Task: estimate the PET-OMAD-S (machine-learned potential) result for half-Heusler ZrCoBi.
Answer: lowest optical phonon at the zone centre (negative if imaginary) 178.3 cm⁻¹, mean linear thermal expansion coefficient at 300 K 8.004 10⁻⁶/K, mean Grüneisen parameter at 300 K 1.477, heat capacity at constant pressure at 300 K 71.49 J/(mol K) and entropy at 298.15 K 101.31 J/(mol K)

Q: What does PBEsol, quasi-harmonic to first order, at constant pressure, with the electrons' part, if any give for Mg2Pd6B [Fm-3m]?
A: The heat capacity at constant pressure at 300 K by PBEsol is 207.9 J/(mol K).

Q: What does PET-OMat, quasi-harmonic to first order, at constant pressure (on a structure that the potential relaxed and DFT didn't) give for Ni2MnGeO6 [R3]?
A: The heat capacity at constant pressure at 300 K by a learned potential is 190 J/(mol K).

Q: What does PBEsol, quasi-harmonic to first order, at constant pressure give for ScZrGaN [P6_3mc]?
A: The heat capacity at constant pressure at 300 K by PBEsol is 86.8 J/(mol K).

Task: estimate the harmonic phonons (r2SCAN, with PBE+U's Born charges) result for MgPuO4 [Cmmm].
Answer: ratio of the lowest phonon gap's upper edge to its lower (1 if there is no gap) by r2SCAN 1, top of the phonon spectrum by r2SCAN 771 cm⁻¹, lowest optical phonon at Γ (negative if imaginary) by r2SCAN 119 cm⁻¹ and harmonic heat capacity at 298 K by r2SCAN 117.6 J/(mol K)

Q: What does PET-OMat, harmonic (on a structure that the potential relaxed and DFT didn't) give for La2C3 (dilanthanum tricarbide) [C2/m]?
A: The ratio of the lowest phonon gap's upper edge to its lower (1 if there is no gap) by a learned potential is 1.31, the zero-point energy by a learned potential is 68.1 meV per atom, the vibrational entropy at 298 K by a learned potential is 125.5 J/(mol K) and the harmonic heat capacity at 298 K by a learned potential is 97.0 J/(mol K).

Q: What does DFT (PBEsol) give for Ga3P2N [P3m1]?
A: The entropy at 298.15 K is 148.98 J/(mol K).

Q: What does DFT (PBEsol) give for dolomite-type CdMgC2O6?
A: The lowest optical phonon at the zone centre (negative if imaginary) is 132.2 cm⁻¹, the mean linear thermal expansion coefficient at 300 K is 10.08 10⁻⁶/K, the mean Grüneisen parameter at 300 K is 1.227, the heat capacity at constant pressure at 300 K is 158.4 J/(mol K) and the entropy at 298.15 K is 161.9 J/(mol K).